First-principles data

Re$_{2}$Tc$_{5}$Os$_{2}$Ge (space group Amm2, no. 38)
functional: r2SCAN
compression modulus: 331 GPa

Ni2Fe3Cr(PO4)6 (space group R3)
functional: r2SCAN+U
compression modulus: 143 GPa

Ag$_{2}$HgGeTeSe$_{3}$ (space group P1, no. 1)
functional: r2SCAN+rVV10
compression modulus: 37 GPa

Tc$_{2}$Fe$_{4}$Ga$_{2}$C (space group P4/mmm, no. 123)
functional: r2SCAN
compression modulus: 199 GPa

GdNiAs (space group P6$_{3}$/mmc, no. 194)
functional: SevenNet-0 (machine-learned potential)
compression modulus: 100 GPa

CrFeRh$_{4}$Ga$_{2}$ (space group P4/mmm, no. 123)
functional: r2SCAN
compression modulus: 215 GPa

NbZr$_{3}$Ga$_{2}$ (space group Fmm2, no. 42)
functional: PBEsol
compression modulus: 130 GPa

Sc$_{5}$RuZn$_{4}$ (space group P4/mmm, no. 123)
functional: r2SCAN
compression modulus: 93 GPa

InGaMoO$_{6}$ (space group P4$_{2}$nm, no. 102)
functional: r2SCAN
compression modulus: 202 GPa

YCuTe$_{2}$ (space group P3m1, no. 156)
functional: r2SCAN+rVV10
compression modulus: 57 GPa

Al$_{2}$Sn$_{2}$Se$_{5}$ (space group C2/m, no. 12)
functional: r2SCAN+rVV10
compression modulus: 29 GPa

AuInAl (space group R-3m, no. 166)
functional: r2SCAN
compression modulus: 95 GPa

Cu7Ag (space group Fmmm)
functional: r2SCAN
compression modulus: 153 GPa

Li$_{2}$SiSSe$_{2}$ (space group Imm2, no. 44)
functional: PET-OMat-S (machine-learned potential)
compression modulus: 34 GPa

Ca$_{2}$AgAl$_{7}$ (space group P4mm, no. 99)
functional: r2SCAN
compression modulus: 66 GPa

Mg$_{2}$SiO$_{4}$ (space group Cmc2$_{1}$, no. 36)
functional: r2SCAN
compression modulus: 190 GPa
lab value: Mg2SiO4 (Pnma): bulk modulus 127.3 GPa (298 K, isothermal)